Calculated properties

1. Ca3MgZn2N2As2 in #6: r²SCAN lattice parameter a 6.640 Å, lattice parameter b 3.765 Å, lattice constant c 7.754 Å, mass per unit volume 4.062 g/cm3, average nearest-neighbour interatomic distance 2.192 Å, lattice parameter β (conventional cell) 107.1 degrees
2. UPu4O10 in #87: r2SCAN+U size of the spin moment per uranium atom with spin-orbit interaction included 1.39 μB, size of the spin moment per plutonium atom with spin-orbit interaction included 3.55 μB, net spin moment μS from a spin-orbit calculation 17.26 μB per formula unit
3. TiNb2Ir3 in #65: r²SCAN real part of the dielectric function at 633 nm 16, absorptive part ε2 of the complex permittivity for 633 nm light 26
4. Ag2NpO2(PO4)2 in #12: r²SCAN effective electron mass in the b direction 4.8 mₑ, effective electron mass at 2° to the c direction 7.5 mₑ, electron effective mass m* along a direction tilted 2° from the reciprocal axis a* 33 mₑ